Simulation summary

formula & symmetry & functional & result \\
\hline
Ru4Rh4Pt & I4/mmm & r²SCAN & real dielectric function ε_1(633 nm) -36; imaginary part of the dielectric constant at a wavelength of 633 nm 40 \\
Fe3RhO6 & R3 & r²SCAN & anisotropy field μ0H_A (self-consistent r2SCAN) 3.0 T; hardness parameter κ from self-consistent r2SCAN calculations 1.63; upper bound on (BH)_max from self-consistent r2SCAN 64 kJ/m³; magnetic polarization (J = μ_0M) from r2SCAN 0.57 T \\